Computed values

Q: What does r2SCAN give for H_i in In3Li3Ni2 (R3m)?
A: The single-atom hydrogen binding energy in the host is -0.07 eV, the lattice volume expansion due to a single hydrogen interstitial is 3.8 Å^3 and the change in total cell magnetisation on addition of one hydrogen atom is 0.00 μ_B.

Task: estimate the r2SCAN result for H_i in B4HoRe (Pbam) (remark: 4f moments left out).
Answer: single-atom hydrogen binding energy in the host -1.13 eV, lattice volume expansion due to a single hydrogen interstitial 2.4 Å^3 and change in total cell magnetisation on addition of one hydrogen atom 0.00 μ_B

Q: What does r2SCAN give for H_i in Cu7Hf4Si8Zn (P-42m)?
A: The single-atom hydrogen binding energy in the host is -1.36 eV, the lattice volume expansion due to a single hydrogen interstitial is 5.1 Å^3 and the change in total cell magnetisation on addition of one hydrogen atom is 0.00 μ_B.

Task: estimate the r2SCAN result for H_i in CN3Ta4 (P-6m2).
Answer: single-atom hydrogen binding energy in the host 0.13 eV, lattice volume expansion due to a single hydrogen interstitial 2.5 Å^3 and change in total cell magnetisation on addition of one hydrogen atom -0.94 μ_B